Calculated properties

holmium iridium germanide Ho3Ir2Ge3 in #63 / DFT (r2SCAN) / real permittivity ε′ at 633 nm: 1.9 / imaginary part of the dielectric function at 633 nm: 15
intermetallic BaLa2Zn6 in #191 / DFT (r2SCAN) / volume per atom: 24.2 A^3/atom
BiSc3Te2 in R-3m / DFT (r2SCAN) / density: 6.32 g/cm³ / formation energy ΔEcp relative to the most competing phases: 6 meV per atom / atomization energy per atom: 4.33 eV/atom / Fermi-level density of states: 0.45 per eV per atom
C (carbon) in #71 / r2SCAN+SOC / spin splitting ΔEVB: 0.00 meV / valence-band spin-splitting constant: 0.00 eV Å / SOC-induced conduction-band spin splitting: 0.00 meV / k-linear conduction-band spin-splitting coefficient: 0.00 eV Å
barium silver uranium sulfide BaAg2U2S7 in #139 / r2SCAN+rVV10 / partial DOS of Ag 4d states at EF per eV and Ag atom: 0.054 / partial DOS of Ba 5d states at EF per eV and Ba atom: 0.009 / partial DOS of U 6d states at EF per eV and U atom: 0.022 / partial DOS of U 5f states at EF per eV and U atom: 0.57 / partial DOS of S 3p states at EF per eV and S atom: 0.044
intermetallic ZrMo3 in #123 / DFT (r2SCAN) / mean net atomic charge of Zr from Bader analysis: 1.10 e / mean net atomic charge of Mo from Bader analysis: -0.37 e
calcium platinum silicide Ca3Pt4Si4 in #71 / DFT (r2SCAN) / partial DOS of Ca 3d states at EF per eV and Ca atom: 0.25 / partial DOS of Pt 5d states at EF per eV and Pt atom: 0.28 / partial DOS of Si 3p states at EF per eV and Si atom: 0.40
intermetallic Fe3IrPd12 in #123 / DFT (r2SCAN) / site-resolved magnetic moment (Ir): 1.04 μB